Computed values

r2SCAN meta-GGA run on rhombohedral Ni₂ZnGaGe₂ (No. 160) finished: volume of the unit cell (hexagonal axes, Z = 3) = 265.5 Å³, volume per atom = 14.75 Å³
DFT (PBEsol) run on cubic Fe₃Se₄ (No. 227) (remark: not the ground state) finished: volume of the unit cell (56 atoms) = 940.0 Å³
r²SCAN+rVV10 run on rhombohedral FeHfCl₆ (No. 148) finished: volume of the unit cell (hexagonal axes) = 548.2 Å³, number of atoms in the cell = 24
r²SCAN+U+rVV10 run on orthorhombic CuReO₄ (No. 62) finished: volume of the unit cell = 327.8 Å³, number of formula units Z = 4
GFN1-xTB (tight binding) run on Ga3P2As (P3m1) finished: volume of the unit cell (Z = 1) = 137.8 Å³, volume per atom = 22.96 Å³
r²SCAN+rVV10 run on half-Heusler NbRuSb (No. 216) finished: volume of the unit cell = 232.1 Å³, number of formula units Z = 4
optB88-vdW run on triclinic ordered Al₀.₇₅Ga₀.₂₅P₀.₂₅As₀.₅Sb₀.₂₅ (No. 1) finished: volume of the unit cell = 198.3 Å³, number of atoms in the cell = 8, volume per atom = 24.78 Å³
r2SCAN meta-GGA run on cubic BaZrF₆ (No. 225) finished: volume of the unit cell = 783.5 Å³, number of formula units Z = 4
DFT (PBEsol) run on tetragonal NiAuSi₄ (No. 123) finished: volume of the unit cell = 92.03 Å³, number of atoms in the cell = 6, volume per atom = 15.34 Å³
rev-vdW-DF2 run on orthorhombic Li₇Pb₂ (No. 65) finished: volume of the unit cell (36 atoms) = 696.9 Å³, volume per atom = 19.36 Å³
revTPSS run on tetragonal PtS finished: volume of the unit cell (Z = 2) = 74.22 Å³
r2SCAN meta-GGA run on tetragonal Pb₄GeS₅ (No. 79) finished: volume of the unit cell = 513.8 Å³, number of atoms in the cell = 20, volume per atom = 25.69 Å³
PET-OMat-S (machine-learned potential) run on Y3Au2In (P4/mmm) finished: volume of the unit cell = 147.2 Å³, number of atoms in the cell = 6
DFT (PBEsol) run on CaF2-type NiSi₂ finished: volume of the unit cell = 157.0 Å³, number of atoms in the cell = 12
r2SCAN meta-GGA run on tetragonal Ti₂Nb₃N₅ (No. 139) finished: volume of the unit cell (Z = 2) = 205.3 Å³
SevenNet-0 (machine-learned potential) run on hexagonal TaW₂N₃ (No. 190) finished: volume of the unit cell (12 atoms) = 128.6 Å³